PET-MAD-S 1.6 (machine-learned potential) run on AgAl2AsTe2 [I-4m2, no. 119] finished: unit cell volume (12 atoms) = 335.6 Å³, volume per atom = 27.97 Å³
r²SCAN run on HfTiMo2Si4 [Pmm2, no. 25] finished: unit cell volume = 122.9 Å³, number of atoms in the cell = 8
HSE run on orthorhombic VIr finished: unit cell volume = 108.6 Å³, number of formula units Z = 4, volume per atom = 13.58 Å³
PBE+D3 run on AlB5N6 [P-62m] finished: unit cell volume (12 atoms) = 119.2 Å³
GGA-PBEsol run on Heusler MnCo2Si finished: unit cell volume = 171.9 Å³, number of atoms in the cell = 16
GGA-PBEsol run on CdZnS2 [I-42d, no. 122] finished: unit cell volume = 348.1 Å³, number of formula units Z = 4, volume per atom = 21.76 Å³
HSE run on YSc3Pt4Ag4 [Cm, no. 8] finished: unit cell volume = 449.3 Å³, number of formula units Z = 2
r²SCAN run on Ti3IrRh2 [P4/mmm, no. 123] finished: unit cell volume = 88.57 Å³, number of atoms in the cell = 6, volume per atom = 14.76 Å³
MACE-MPA-0 (machine-learned potential) run on Hf2TiFe4Ge4 [Immm, no. 71] finished: unit cell volume = 324.0 Å³, number of formula units Z = 2
HSE run on Y4SiPTe2 [P2/m, no. 10] finished: unit cell volume (8 atoms) = 211.5 Å³, volume per atom = 26.43 Å³
r²SCAN run on LaAu2In4 [Pnma] finished: unit cell volume = 656.9 Å³, number of formula units Z = 4
r²SCAN run on CaAu7In2Si2 [C2/m] finished: unit cell volume = 510.7 Å³, number of formula units Z = 2, volume per atom = 21.28 Å³
GGA-PBE run on rock-salt lanthanum arsenide finished: unit cell volume (8 atoms) = 238.9 Å³
BLYP run on SrPdCd [P-6m2, no. 187] finished: unit cell volume (Z = 1) = 86.30 Å³
LDA run on VWIn [P3m1] finished: unit cell volume = 47.39 Å³, number of formula units Z = 1
vdW-DF3-opt1 run on Zr4InO2Se [P-6m2, no. 187] finished: unit cell volume = 132.3 Å³, number of formula units Z = 1
rev-vdW-DF2 run on PbSnSe2Te [R3m, no. 160] finished: unit cell volume (hexagonal axes) = 437.0 Å³, number of atoms in the cell = 15
optB88-vdW run on Ca2Sn2SiP [P4mm, no. 99] finished: unit cell volume = 164.3 Å³, number of atoms in the cell = 6
BEEF-vdW run on Ti3TaAl4 [C2/m, no. 12] finished: unit cell volume = 260.5 Å³, number of formula units Z = 2
r²SCAN run on AlSiCN [Pmc21, no. 26] finished: unit cell volume (16 atoms) = 166.1 Å³
r2SCANh run on nordenskiöldine (CaSn(BO3)2) finished: unit cell volume (hexagonal axes) = 328.2 Å³, number of atoms in the cell = 30
MS2 run on TaPtTl [F-43m] finished: unit cell volume (12 atoms) = 241.5 Å³
vdW-DF-cx run on AgCoPdSn [Pm] finished: unit cell volume (Z = 2) = 126.7 Å³
PET-OMat-S (machine-learned potential) run on Lu5BiSe4 [Immm] finished: unit cell volume (20 atoms) = 479.3 Å³
rev-vdW-DF2 run on HfZrO4 (HZO) [Pc, no. 7] finished: unit cell volume (12 atoms) = 134.1 Å³
MACE-MPA-0 (machine-learned potential) run on TaGa2Co [F222, no. 22] finished: unit cell volume (Z = 4) = 232.8 Å³
r²SCAN run on A15 Ti3Sb finished: unit cell volume (Z = 2) = 141.2 Å³
GGA-PBE run on GdGa3O6 [Cm, no. 8] finished: unit cell volume (Z = 2) = 252.6 Å³, volume per atom = 12.63 Å³
GGA-PBEsol run on CaNi3CuAg [Amm2, no. 38] finished: unit cell volume = 175.8 Å³, number of formula units Z = 2, volume per atom = 14.65 Å³
bond-order (force field) run on Cd3Se2Te [P3m1, no. 156] finished: unit cell volume (12 atoms) = 354.7 Å³
r2SCAN+rVV10 run on YOs2Si2 [I4/mmm, no. 139] finished: unit cell volume = 165.5 Å³, number of formula units Z = 2
HSEsol run on Tl24MgZn7Cl40 [I-4m2, no. 119] finished: unit cell volume = 3953 Å³, number of atoms in the cell = 144